formula  space group  method  result
CdS  R3m  SCAN+rVV10  volume of the unit cell (hexagonal axes) 750.1 Å³; number of formula units Z 15; volume per atom 25.00 Å³
SiSn  R3m  LAK  volume of the unit cell (hexagonal axes) 850.7 Å³; number of formula units Z 15
InAlAsN  Pmm2  PBE  volume of the unit cell 75.14 Å³; number of formula units Z 1; volume per atom 18.79 Å³
Ga4PAsSb2  P-4m2  PBEsol  volume of the unit cell 198.7 Å³; number of formula units Z 1; volume per atom 24.83 Å³
sulvanite Cu3NbSe4  P-43m  PBEsol  volume of the unit cell 175.3 Å³; number of atoms in the cell 8; volume per atom 21.91 Å³
Ba8TiW16O51(TeO3)7  Cm  r2SCAN  volume of the unit cell (208 atoms) 3091 Å³
cubic KTaO3  -  revPBE  volume of the unit cell (Z = 1) 66.30 Å³; volume per atom 13.26 Å³
Ta4Te7S  Pm  rev-vdW-DF2  volume of the unit cell 309.2 Å³; number of formula units Z 1
Sr3CaCu4O8  Pmmm  r2SCAN  volume of the unit cell 204.6 Å³; number of atoms in the cell 16; volume per atom 12.79 Å³
Mo8Al  C2/m  SevenNet-0 (machine-learned potential)  volume of the unit cell 286.6 Å³; number of atoms in the cell 18; volume per atom 15.92 Å³
Ir2SnPb3  Pn-3m  GAM  volume of the unit cell 306.1 Å³; number of formula units Z 2; volume per atom 25.51 Å³
CdO  Pm-3n  MACE-MPA-0+D3(BJ) (machine-learned potential)  volume of the unit cell (Z = 6) 246.8 Å³; volume per atom 20.57 Å³
VMoNi10  P-1  MACE-MPA-0 (machine-learned potential)  volume of the unit cell 136.8 Å³; number of formula units Z 1
K2CdSnBi2  P3m1  HSE06  volume of the unit cell 245.6 Å³; number of formula units Z 1
ZnCdSe2  P3m1  MACE-MPA-0+D3(BJ) (machine-learned potential)  volume of the unit cell 103.0 Å³; number of formula units Z 1; volume per atom 25.75 Å³
Ga2AlAsBi2  P3m1  PBEsol  volume of the unit cell (Z = 1) 172.4 Å³; volume per atom 28.73 Å³
Ag5Au3Al6  Amm2  EAM (force field)  volume of the unit cell 486.5 Å³; number of atoms in the cell 28
CdHgZn2S4  P3m1  MACE-MPA-0 (machine-learned potential)  volume of the unit cell 186.7 Å³; number of formula units Z 1
ZrTi3S8  C222  MACE-MPA-0 (machine-learned potential)  volume of the unit cell (24 atoms) 507.2 Å³; volume per atom 21.13 Å³
Ba2LaNbO6  R-3  LDA  volume of the unit cell (hexagonal axes) 467.6 Å³; number of formula units Z 3
PbCu4Au3O12  P2  r2SCAN  volume of the unit cell (20 atoms) 239.8 Å³
Y4C2SeS  P-6m2  r2SCAN  volume of the unit cell 158.2 Å³; number of atoms in the cell 8
Mg2Pb  Fm-3m  TPSS  volume of the unit cell (Z = 4) 325.6 Å³; volume per atom 27.14 Å³
Cs6AgO2  C2/m  r2SCAN+rVV10  volume of the unit cell (Z = 2) 820.4 Å³